DFT results

Crystal, Space group, Case, Theory, Remark, Result
orthorhombic dicalcium silicide, -, "yttrium-for-calcium substitution, growth environment most conducive to this defect, lattice site 4c (0.15, 0.25, 0.58)", r2SCAN with HSE06 band edges, further charges may be stable, formation energy ΔE_f with the Fermi level at the center of the bandgap -0.04 eV
Sc₂Ba₃O₅Se, #123, n-type conduction, r2SCAN + spin-orbit coupling, -, highest power factor normalised by the relaxation time at 300 K with a Seebeck coefficient of magnitude no less than 100 microvolts per K 3.8 ×10¹⁰ W/(m K² s)
Pt₆RhW₂, #12, -, r2SCAN, -, EFG tensor eigenvalue V_zz for W 7.22 ×10²¹ V/m²; EFG tensor eigenvalue V_zz for Rh 3.63 ×10²¹ V/m²; EFG asymmetry parameter η at the Rh site 0.51
LiH₃O₂, #12, "biaxial ε_∥ = +1.5%, (001) plane", PET-OMat-S+D3(BJ) (machine-learned potential), -, "E_strain 0.517 meV/atom; average in-plane normal stress (+ tensile, − compressive) 0.750 GPa"